Simulation summary

Task: estimate the DFT-r2SCAN result for AuFe$_2$La$_6$ (Immm).
Answer: distance to the convex hull 118 meV/atom, atomization energy per atom 4.13 eV/atom, electronic DOS g(E$_F$) 0.84 per eV per atom, bare electronic specific heat coefficient γ 17.82 mJ/(mol K²), calculated density 7.21 g cm⁻³ and E$_{form}$ (SOC) -0.098 eV/atom

Q: What does DFT-r2SCAN give for Ag8BSe6 (Pmn21)?
A: The distance to the convex hull is 0.0 meV/atom, the atomization energy per atom is 3.10 eV/atom, the electronic DOS g(E$_F$) is 0.55 per eV per atom, the bare electronic specific heat coefficient γ is 19.7 mJ/(mol K²) and the calculated density is 7.14 g cm⁻³.